Computed values

| Formula | Symmetry | Case | Method | Remark | Result |
|---|---|---|---|---|---|
| brannerite-type zinc metavanadate | #12 | native vanadium interstitial | r2SCAN with HSE06 band edges | further charges may be stable | zero-phonon line energy E_ZPL for capture of a hole by the defect with charge +3 1.94 eV; reorganisation energy λ for hole capture by a centre of charge +3 0.66 eV; average phonon energy ⟨ħω⟩ for hole trapping at a defect of charge +3 68 meV; lower bound to the Huang-Rhys S factor for hole capture at a centre in charge state +3 9.7; classical hole capture barrier (q = +3) 0.62 eV; emission peak energy for radiative hole capture in charge state +3 1.28 eV |
| SrMg2N2 | #164 | C substituting for N | r2SCAN with HSE06 band edges | - | zero-phonon line energy E_ZPL for capture of a hole by the defect with charge -1 1.47 eV; reorganisation energy λ for hole capture by a centre of charge -1 0.51 eV; average phonon energy ⟨ħω⟩ for hole trapping at a defect of charge -1 52 meV; lower bound to the Huang-Rhys S factor for hole capture at a centre in charge state -1 9.9; classical hole capture barrier (q = -1) 0.45 eV; emission peak energy for radiative hole capture in charge state -1 0.96 eV |
| ferroelectric orthorhombic hafnium dioxide | - | interstitial As | r2SCAN with HSE06 band edges | - | zero-phonon line energy E_ZPL for capture of a hole by the defect with charge -1 3.27 eV; reorganisation energy λ for hole capture by a centre of charge -1 1.35 eV; emission peak energy for radiative hole capture in charge state -1 1.92 eV; PL band width W(300 K) for hole capture by the -1 state 0.68 eV |
| 2H-molybdenum ditelluride | - | native Mo interstitial | r2SCAN+rVV10 with HSE06 band edges | - | zero-phonon line for electron capture in charge state +2 0.73 eV; reorganisation energy λ for electron capture by a centre of charge +2 0.04 eV; emission peak energy for radiative electron capture in charge state +2 0.70 eV; spectral width of the emission at T = 300 K (e⁻ capture, initial q = +2) 0.10 eV |
| AgCuAl2Te4 | I-4 | Te vacancy | r2SCAN+rVV10 with HSE06 band edges | - | zero-phonon line energy E_ZPL for capture of a hole by the defect with charge -1 1.24 eV; reorganisation energy λ for hole capture by a centre of charge -1 0.21 eV; average phonon energy ⟨ħω⟩ for hole trapping at a defect of charge -1 24 meV; lower bound to the Huang-Rhys S factor for hole capture at a centre in charge state -1 9.0; classical hole capture barrier (q = -1) 1.24 eV; emission peak energy for radiative hole capture in charge state -1 1.03 eV |
| HgCd2S3 | Cmc21 | S on Hg's site | r2SCAN+rVV10 with HSE06 band edges | further charges may be stable | zero-phonon line for electron capture in charge state +1 0.96 eV; reorganisation energy λ for electron capture by a centre of charge +1 0.48 eV; ⟨ħω⟩ (e⁻ capture, initial q = +1) 21 meV; classical electron capture barrier for charge state +1 0.12 eV; emission peak energy for radiative electron capture in charge state +1 0.48 eV; spectral width of the emission at T = 300 K (e⁻ capture, initial q = +1) 0.38 eV |
| chalcopyrite magnesium germanium arsenide | - | Sb substituting for Ge | r2SCAN with HSE06 band edges | - | zero-phonon line energy E_ZPL for capture of a hole by the defect with charge 0 1.23 eV; reorganisation energy λ for hole capture by a centre of charge 0 0.31 eV; average phonon energy ⟨ħω⟩ for hole trapping at a defect of charge 0 19 meV; lower bound to the Huang-Rhys S factor for hole capture at a centre in charge state 0 16.4; classical hole capture barrier (q = 0) 0.68 eV; emission peak energy for radiative hole capture in charge state 0 0.92 eV |
| CuPt-ordered Ga2AsP | - | O substituting for As | r2SCAN with HSE06 band edges | further charges may be stable | zero-phonon line energy E_ZPL for capture of a hole by the defect with charge -1 0.94 eV; reorganisation energy λ for hole capture by a centre of charge -1 0.62 eV; average phonon energy ⟨ħω⟩ for hole trapping at a defect of charge -1 16 meV; lower bound to the Huang-Rhys S factor for hole capture at a centre in charge state -1 38.5; classical hole capture barrier (q = -1) 0.04 eV |
| C6H5Cl2NaO4S | #14 | missing Cl atom, Wyckoff position 4e at (0.42, 0.69, 0.92) | r2SCAN+rVV10 with HSE06 band edges | further charges may be stable | zero-phonon line energy E_ZPL for capture of a hole by the defect with charge -1 3.71 eV; reorganisation energy λ for hole capture by a centre of charge -1 0.70 eV; average phonon energy ⟨ħω⟩ for hole trapping at a defect of charge -1 103 meV; classical hole capture barrier (q = -1) 3.24 eV; emission peak energy for radiative hole capture in charge state -1 3.01 eV; PL band width W(300 K) for hole capture by the -1 state 0.64 eV |
| HZO | #4 | Y substituting for Zr | r2SCAN with HSE06 band edges | - | zero-phonon line for electron capture in charge state 0 4.94 eV; reorganisation energy λ for electron capture by a centre of charge 0 1.04 eV; ⟨ħω⟩ (e⁻ capture, initial q = 0) 51 meV; lower limit of the Huang-Rhys parameter for electron capture at q = 0 20.5; classical electron capture barrier for charge state 0 3.66 eV; emission peak energy for radiative electron capture in charge state 0 3.90 eV |
| indium gallium zinc oxide | #160 | Ce substituting for Zn | DFT-HSE06 | further charges may be stable | zero-phonon line energy E_ZPL for capture of a hole by the defect with charge +1 2.12 eV; reorganisation energy λ for hole capture by a centre of charge +1 1.10 eV; average phonon energy ⟨ħω⟩ for hole trapping at a defect of charge +1 69 meV; lower bound to the Huang-Rhys S factor for hole capture at a centre in charge state +1 15.9; classical hole capture barrier (q = +1) 0.24 eV; emission peak energy for radiative hole capture in charge state +1 1.03 eV |
| Cs3ZnH5 | I4/mcm | Gd on Zn's site | r2SCAN with HSE06 band edges | - | zero-phonon line energy E_ZPL for capture of a hole by the defect with charge 0 2.01 eV; reorganisation energy λ for hole capture by a centre of charge 0 0.76 eV; average phonon energy ⟨ħω⟩ for hole trapping at a defect of charge 0 91 meV; classical hole capture barrier (q = 0) 0.52 eV; emission peak energy for radiative hole capture in charge state 0 1.26 eV; PL band width W(300 K) for hole capture by the 0 state 0.64 eV |